Computed values

PtSeS [R-3m] by r²SCAN+rVV10 => first-neighbor distance r(Pt–S) 2.41 angstrom, first-neighbor distance r(Pt–Se) 2.49 angstrom
PuH2Cl6 [C2/c] by r²SCAN+rVV10 => first-neighbor distance r(H–Cl) 1.29 angstrom, first-neighbor distance r(Pu–Cl) 2.48 angstrom
PbLa2F8 [C2/m] by r²SCAN => first-neighbor distance r(La–F) 2.38 angstrom, first-neighbor distance r(Pb–F) 2.52 angstrom
La2MgAlN [P4/mmm] by r²SCAN => first-neighbor distance r(Mg–N) 2.19 angstrom, first-neighbor distance r(La–N) 2.57 angstrom, first-neighbor distance r(La–Al) 3.38 angstrom
CaZn3Sn4O12 [Im-3] by r²SCAN => first-neighbor distance r(Zn–O) 2.03 angstrom, first-neighbor distance r(Sn–O) 2.06 angstrom, first-neighbor distance r(Ca–O) 2.72 angstrom
SmDy2ErN4 [P2/m] by r²SCAN => first-neighbor distance r(Dy–N) 2.43 angstrom, first-neighbor distance r(Er–N) 2.45 angstrom, first-neighbor distance r(Sm–N) 2.48 angstrom
CsRbB2Br8 [P-3] by r²SCAN+rVV10 => first-neighbor distance r(B–Br) 2.02 angstrom, first-neighbor distance r(Rb–Br) 3.42 angstrom, first-neighbor distance r(Cs–Br) 3.83 angstrom
C36H30I2P2Pd [P-1] by r²SCAN+rVV10 => first-neighbor distance r(C–H) 1.08 angstrom, minimum C–C interatomic distance 1.39 angstrom, first-neighbor distance r(C–P) 1.81 angstrom, first-neighbor distance r(Pd–P) 2.36 angstrom, first-neighbor distance r(Pd–I) 2.63 angstrom
K2DyTmSe4 [P2/m] by r²SCAN+rVV10 => first-neighbor distance r(Tm–Se) 2.84 angstrom, first-neighbor distance r(Dy–Se) 2.86 angstrom, first-neighbor distance r(K–Se) 3.25 angstrom
SrCaF2 [R-3m] by r²SCAN => first-neighbor distance r(Ca–F) 2.27 angstrom, first-neighbor distance r(Sr–F) 2.53 angstrom
NaAgPo [P4/nmm] by r²SCAN+rVV10 => first-neighbor distance r(Ag–Po) 2.99 angstrom, first-neighbor distance r(Na–Po) 3.26 angstrom
Fr2Ag2TiS4 [P4_2/mcm] by r²SCAN+rVV10 => first-neighbor distance r(Ti–S) 2.29 angstrom, first-neighbor distance r(Ag–S) 2.55 angstrom, first-neighbor distance r(Fr–S) 3.62 angstrom
HfPt6Cu5 [Cmmm] by r²SCAN => first-neighbor distance r(Pt–Cu) 2.63 angstrom, first-neighbor distance r(Hf–Pt) 2.71 angstrom
Sc3Zn2Al [P4/mmm] by r²SCAN => first-neighbor distance r(Sc–Zn) 2.88 angstrom, first-neighbor distance r(Sc–Al) 2.94 angstrom
BaCd2Ti2O7 [Imm2] by r²SCAN => first-neighbor distance r(Ti–O) 1.79 angstrom, first-neighbor distance r(Cd–O) 2.16 angstrom, first-neighbor distance r(Ba–O) 2.68 angstrom
BaSrCoF6 [P-31c] by r²SCAN+U => first-neighbor distance r(Co–F) 2.06 angstrom, first-neighbor distance r(Sr–F) 2.40 angstrom, first-neighbor distance r(Ba–F) 2.61 angstrom
NbW [P4/nmm] by r²SCAN => minimum W–W interatomic distance 2.77 angstrom, first-neighbor distance r(Nb–W) 2.78 angstrom, minimum Nb–Nb interatomic distance 2.81 angstrom
CdBr [C2/m] by r²SCAN+rVV10 => minimum Cd–Cd interatomic distance 2.64 angstrom, first-neighbor distance r(Cd–Br) 2.79 angstrom
KAm(SO4)2 [P-1] by r²SCAN => first-neighbor distance r(S–O) 1.46 angstrom, first-neighbor distance r(Am–O) 2.41 angstrom, first-neighbor distance r(K–O) 2.68 angstrom
CoF3 [I4/mcm] by r²SCAN+U => first-neighbor distance r(Co–F) 1.84 angstrom
ordered In0.125Ga0.875N [Cm] by r²SCAN => first-neighbor distance r(Ga–N) 1.93 angstrom, first-neighbor distance r(In–N) 2.10 angstrom
Mo5CrGa2 [P-4m2] by r²SCAN => first-neighbor distance r(Mo–Cr) 2.43 angstrom, minimum Mo–Mo interatomic distance 2.45 angstrom, first-neighbor distance r(Mo–Ga) 2.70 angstrom
LiBaMg2AlSi3O10F2 [P1] by r²SCAN => first-neighbor distance r(Si–O) 1.57 angstrom, first-neighbor distance r(Al–O) 1.68 angstrom, first-neighbor distance r(Li–O) 1.96 angstrom, first-neighbor distance r(Mg–O) 1.98 angstrom, first-neighbor distance r(Mg–F) 2.00 angstrom, first-neighbor distance r(Ba–O) 2.72 angstrom
Tl2Tb2HfS6 [C2/m] by r²SCAN+rVV10 => first-neighbor distance r(Hf–S) 2.56 angstrom, first-neighbor distance r(Tb–S) 2.74 angstrom, first-neighbor distance r(Tl–S) 3.15 angstrom